| Formula | Symmetry | Theory | Result |
|---|---|---|---|
| MgZn2S2Se | P3m1, trigonal | SevenNet-l3i5 (machine-learned potential) | unit cell volume (6 atoms) 133.9 Å³ |
| Fr3Cd2Cl7 | I4/mmm, tetragonal | r²SCAN+rVV10 | unit cell volume 762.7 Å³; number of formula units Z 2 |
| Sr2Ir2CdSi | P4mm, tetragonal | OFR2 | unit cell volume (6 atoms) 143.5 Å³ |
| W3Au5 | Im-3m | EAM (force field) | cell volume 273.5 Å³; number of formula units Z 2 |
| CuGaC4N4 | P-43m, cubic | TPSS | unit cell volume (10 atoms) 202.3 Å³ |
| Mg2Fe3Ga | R-3m | GGA-PBEsol | cell volume V (hexagonal axes, Z = 3) 252.4 Å³ |
| Ag2B2SSe3 | C2, monoclinic | GGA-PBEsol | volume of the conventional unit cell (16 atoms) 283.8 Å³ |
| CaBeBCN | P4/mbm, tetragonal | r²SCAN | cell volume V 210.2 Å³; number of atoms in the cell 20; volume per atom 10.51 Å³ |
| CuMnCrO6 | P-1, triclinic | r²SCAN+U | unit cell volume 210.8 Å³; number of atoms in the cell 18; volume per atom 11.71 Å³ |
| CaZn2Ge2 | I4/mmm, tetragonal | r²SCAN | unit cell volume (10 atoms) 191.8 Å³ |
| W2SO9 | Cmmm, orthorhombic | PET-OMat-S (machine-learned potential) | unit cell volume 327.6 Å³; number of atoms in the cell 24 |
| spinel ZnGa2O4 | Fd-3m | SevenNet-l3i5 (machine-learned potential) | unit-cell volume 605.2 Å³; number of formula units Z 8 |
| ZnSc2CSn | P4/mmm, tetragonal | r²SCAN | conventional cell volume 86.30 Å³; number of formula units Z 1 |
| nickel monosilicide | P4/mmm, tetragonal | CHGNet 0.3.0 (machine-learned potential) | volume of the unit cell (Z = 1) 22.28 Å³; volume per atom 11.14 Å³ |
| MnFeO(PO4) | C2/c, monoclinic | r²SCAN | unit-cell volume (Z = 4) 362.6 Å³ |
| Nb8CuNi3Pt12 | R-3m, rhombohedral | r²SCAN | unit cell volume (hexagonal axes) 1122 Å³; number of formula units Z 3 |
| Al7P2AsSb4 | R3m, rhombohedral | r²SCAN | conventional cell volume (hexagonal axes) 1085 Å³; number of atoms in the cell 42 |
| Cu3Au-type Ni3In | - | GGA-PBEsol | unit-cell volume 49.95 Å³; number of atoms in the cell 4 |
| TiWTe8 | P422, tetragonal | SevenNet-0 (machine-learned potential) | conventional cell volume (10 atoms) 298.4 Å³ |
| FeCoPt | I4mm, tetragonal | GGA-PBEsol | cell volume V 74.51 Å³; number of formula units Z 2; volume per atom 12.42 Å³ |
| Ag3PoF | Pm-3m, cubic | GGA-PBEsol | cell volume 98.30 Å³; number of atoms in the cell 5 |
| NiZnTi2O6 | R3, rhombohedral | CHGNet 0.3.0 (machine-learned potential) | unit cell volume (hexagonal axes, Z = 3) 315.8 Å³ |
| HfZrSe2H4 | Pm, monoclinic | AM05 | cell volume V 94.00 Å³; number of formula units Z 1 |
| NbCo2Cu | Fm-3m, cubic | HSE | cell volume (16 atoms) 193.7 Å³ |
| HfZrC2 | P4/mmm | PET-OMAD-S (machine-learned potential) | unit cell volume (4 atoms) 49.95 Å³ |
| SnPb2SiO8 | Cmmm, orthorhombic | r²SCAN | cell volume V (24 atoms) 284.9 Å³; volume per atom 11.87 Å³ |
| TiSSe | Pmn21 | r²SCAN+D3(BJ) | volume of the unit cell 250.2 Å³; number of atoms in the cell 12; volume per atom 20.85 Å³ |
| niobium tribromide | P-1, triclinic | r²SCAN+rVV10 | unit cell volume 217.8 Å³; number of formula units Z 2 |
| NaYbS2 | R-3m, rhombohedral | HSE06+D3 | cell volume (hexagonal axes) 248.0 Å³; number of atoms in the cell 12 |
| BaVC | P4/nmm, tetragonal | r²SCAN | volume of the conventional unit cell (78 atoms) 2079 Å³; volume per atom 26.66 Å³ |
| AlCNi3 | Pm-3m, cubic | MACE-MPA-0 (machine-learned potential) | unit-cell volume (Z = 1) 53.45 Å³ |
| dipotassium oxide | Pnma, orthorhombic | PET-OMAD-S (machine-learned potential) | unit cell volume (12 atoms) 235.7 Å³; volume per atom 19.64 Å³ |